Within PET-OMAD-S (machine-learned potential), tetragonal MgVPd₂ (P4/mmm) is found to have an energy of formation of -0.39 eV per atom.
Within hybrid DFT (HSE06), monoclinic CuAsSe₄ (C2/m) (remark: doubtful: it includes the strain energy of another functional's geometry) is found to have an energy of formation of 0.13 eV per atom.
Within optB88-vdW, monoclinic Ga₅NSb₄ (Cm) (remark: doubtful: it includes the strain energy of another functional's geometry) is found to have an energy of formation of -0.07 eV per atom.
trigonal Fe₃Co₄Ge₂ (P3̄m1) was studied in DFT (PBEsol), where its energy of formation equals -0.17 eV per atom.
Within PET-OMat-S (machine-learned potential), rhombohedral Ni₆In (R3̄) is found to have an energy of formation of 0.12 eV per atom.
tetragonal ScGaAl₂N₄ (P4mm) was studied in DFT (r2SCAN), where its energy of formation equals -1.27 eV per atom.
Within PET-OMat-S (machine-learned potential), tetragonal Ir₂Co₃ (I4/mmm) is found to have an energy of formation of 0.05 eV per atom.
CeMoBO6 (P21/c) was studied in r2SCAN+U, where its energy of formation equals -2.78 eV per atom.
Within PET-OMat-S (machine-learned potential), orthorhombic LaRuRh (Imma) is found to have an energy of formation of -0.40 eV per atom.
Within DFT (PBEsol), rhombohedral AgRhTe₂ (R3̄m) is found to have an energy of formation of -0.14 eV per atom.
Within DFT (PBEsol), tetragonal Y₂CoCuC (P4/mmm) is found to have an energy of formation of -0.35 eV per atom.
Within hybrid DFT (HSE06), tetragonal RhPdZnGa (P4mm) (remark: doubtful: it includes the strain energy of another functional's geometry) is found to have an energy of formation of -0.80 eV per atom.
YZr5N6 (P-3m1) was studied in DFT (r2SCAN), where its energy of formation equals -1.95 eV per atom.
hexagonal TiAg₂ (P6/mmm) was studied in DFT (r2SCAN), where its energy of formation equals 0.12 eV per atom.
Within r2SCAN+U, Ba2MnTaO6 (Pnma) is found to have an energy of formation of -3.07 eV per atom.
Within r2SCAN+U, FrCrF6 (C2/m) is found to have an energy of formation of -2.61 eV per atom.